Calculated properties

Crystal & Symmetry & System & Theory & Remark & Result \\
\hline
Sr2AlSn3 intermetallic & Cm, no. 8 & - & r²SCAN & - & plasma energy 3.20 eV; rms Fermi velocity ⟨v_F²⟩^(1/2) 5.26 ×10⁵ m/s; ρ·λ 27.2 ×10⁻¹⁶ Ω m²; lowest Drude plasma frequency 2.70 eV; maximum plasma frequency 3.89 eV; product of bulk resistivity and mean free path (ρ_0λ) along the optimal axis 20.0 ×10⁻¹⁶ Ω m² \\
europium chromium osmium oxide (EuCrOsO6) & P-31c, no. 163 & - & r²SCAN & - & net magnetic moment μ 1.2 μ_B/atom \\
AlCa electrode on amorphous HfO2 & - & - & r²SCAN & a learned potential made the glass; this method failed a lab check: effective work function on HfO₂ & EWF 3.17 eV \\
Y2Ge2O7 & P43212, no. 96 & (100) face, outermost layer O (out of YGeO2), subsurface a half-occupied layer of O, a half-occupied layer of O, YGeO (out of YGeO2) and Y, from the bulk band edges & r²SCAN & - & valence band maximum below the vacuum level 7.9 eV \\
Ba2V3O9 & P21 & - & GGA-PBEsol & - & lowest optical-branch frequency at the BZ center (negative for an imaginary mode) 49.87 cm^-1 \\
MgGeP2(001)/zinc-blende BN(100) stack & - & - & r²SCAN+rVV10 with HSE06 band edges & - & barrier height for holes going from MgGeP2 to BN 1.66 eV; barrier height for electrons going from BN to MgGeP2 -2.05 eV \\
MgMnAu2 intermetallic & P4/mmm, no. 123 & - & r²SCAN & - & real permittivity ε′ at 633 nm -6.4; imaginary permittivity ε″ at 633 nm 19 \\
Cs2LuScTe4 & R-3m & - & HSE & - & bulk modulus B 30 GPa \\
MgCuIn3 & P21/c & - & r²SCAN & - & PDOS(E_F) of copper 3d orbitals per eV per atom of Cu 0.067; PDOS(E_F) of indium 5s orbitals per eV per atom of In 0.10; PDOS(E_F) of indium 5p orbitals per eV per atom of In 0.30 \\
P63mc BeO(10-10) on P-3m1 Rb2PtC2(10-10) & - & - & r²SCAN+rVV10 & - & ideal work of separation 0.238 J/m2; minimum interfacial distance 2.90 Å; interfacial dipole 0.451 eV \\
In6Se3S4 & R3 & - & anisotropic Eliashberg theory in r²SCAN & - & superconducting transition temperature from anisotropic Eliashberg theory with the r2SCAN functional 6.3 K \\
magnesium iridium tantalum oxide (MgIrTaO6) & P42nm, no. 102 & at 300 K & r²SCAN & - & κ_lat 9.6 W/mK; κ_lat without phonon-isotope scattering 9.6 W/mK; polycrystalline lattice thermal conductivity (100 nm grain size) 5.4 W/mK; phonon thermal diffusivity D_ph 3.4 mm²/s; C_V 2.78 MJ/(m³ K); heat-capacity-weighted mean anharmonic linewidth relative to frequency (%) 1.6 \\